Computed values

Calculations on p-type carriers in hexagonal Mg2PtSi in P63/mmc, #194 with r2SCAN with spin–orbit coupling (remark: The undoped crystal's own electrons and holes change the coefficient by 10 μV/K or more up to 10²¹ per cm³ at 300 K, up to 10²¹ at 600 K and up to 10²¹ at 900 K, and the second set's often at heavier doping and lower temperature too. Those values hang on the overlap, and on giving electrons and holes the same relaxation time) yield a largest ratio of power factor to scattering time at 600 K of 0.30 ×10¹⁰ W/(m K² s). Calculations on B-Ta2O5 with r²SCAN yield an electron effective mass m* of 2.70 m_0. With r²SCAN, we obtain for orthorhombic La2Ni2Si in Immm, #71 a size of the Ni NMR quadrupolar coupling CQ of 19.2 MHz, a highest ν_NQR(Ni) of 9.65 MHz, a Vzz(Si) of 0.79 ×10²¹ V/m² and an EFG asymmetry (Si) of 0.95. With r2SCAN+rVV10, we obtain for triclinic C7H7NO5U in P-1, #2 an average QTAIM atomic volume of N of 13.1 Å3, an average QTAIM atomic volume of H of 5.6 Å3, an average QTAIM atomic volume of U of 14.6 Å3, an average QTAIM atomic volume of C of 9.1 Å3 and an average QTAIM atomic volume of O of 16.1 Å3.